Computed values

## La3CoAlS7 (space group P63)
DFT-r2SCAN results
mean linear thermal expansion at 300 K: 9.7 ppm/K
mean linear thermal expansion from 300 to 1000 K: 10.2 ppm/K
fully quasi harmonic thermal expansion at 300 K: 10.1 ppm/K
mean Gruneisen parameter at 300 K: 0.99
thermal pressure at 300 K: 1.6 MPa/K
zero point swelling: 0.43 % of volume